Compound	Symmetry	Theory	Surface semilocal ionisation energy [eV]	Surface semilocal electron affinity [eV]
As1 S3 Tl1 Zn1 (001)	No. 64	r²SCAN+rVV10	4.91	2.82
Al1 Cl1 O1 (001)	No. 59	r²SCAN+rVV10	8.24	1.76
In2 O6 Te1 (11-20)	No. 150	r²SCAN+rVV10	7.20	5.11
Cl2 F1 Nb1 O1 (100)	No. 63	r²SCAN+rVV10	8.47	6.58